DFT results

Formula & Symmetry & Case & Method & Remark & Result \\
\hline
amorphous Sb17As11Se61S11 & - & - & r²SCAN+rVV10 & a learned potential made the glass & harmonic heat capacity (500 K) 0.304 J/(g K); harmonic heat capacity (600 K) 0.305 J/(g K) \\
Be3ZnSe4 & P-43m, no. 215 & external pressure of 12 GPa & DFT-PBEsol & - & lowest optical phonon at the zone centre (negative if imaginary) 89.63 cm⁻¹; mean electronic relative permittivity 6.593; mean lattice thermal conductivity at 300 K 33.45 W/(m K); mean lattice thermal conductivity at 300 K with a single isotope of each element 38.29 W/(m K); long-wavelength refractive index (mean over directions) 2.568; birefringence (extraordinary less ordinary index) 0.000 \\
YbIrF7 & P21, no. 4 & - & DFT-HSE06 & - & calculated band gap 2.17 eV \\
CsTmS2 & P63/mmc, no. 194 & - & DFT-r2SCAN & - & net magnetic moment 0.50 μB/atom \\
CaIn7 & Fm-3m & - & anisotropic Eliashberg theory in r²SCAN & - & superconducting temperature by anisotropic Eliashberg theory in r2SCAN, with any correction for spin-orbit coupling 5.1 K \\
ordered chalcopyrite zinc tin diphosphide & - & point defect P_{Zn} & DD-RSH-CAM & - & transition level above valence band (+3/+2) 0.33 eV; transition level below conduction band (+3/+2) 1.42 eV; transition level above valence band (+2/+1) 0.61 eV; transition level below conduction band (+2/+1) 1.14 eV; transition level above valence band (+1/0) 1.14 eV; transition level below conduction band (+1/0) 0.61 eV \\
MgV2O4 & I41/a, no. 88 & 300 K & r²SCAN+U & - & cubic forces at classical thermal displacements percent of harmonic 16; four phonon percent of heat carrying phonons scattering 3; tunnelling percent of conductivity 1 \\
luzonite Ga3AlAs4 & - & - & DFT-r2SCAN & signs depend on the cell's orientation & second-harmonic coefficient (d14) 78.0 pm/V \\
Ag3Sn/Ge (111) interface & - & - & DFT-r2SCAN & - & interface energy 0.56 J/m² \\
MnGe5Te6Se & R3m, no. 160 & - & DFT-r2SCAN & - & formation energy -0.15 eV/atom \\
Ag2Sn3 & P-3m1, no. 164 & - & DFT-PBEsol & - & lowest optical phonon at the zone centre (negative if imaginary) 50.85 cm⁻¹ \\
AlB2 (10-11)/InP (111)A interface, lattice match 4 & - & - & r²SCAN+rVV10 & - & shortest distance across 1.90 Å; interface dipole -0.464 eV \\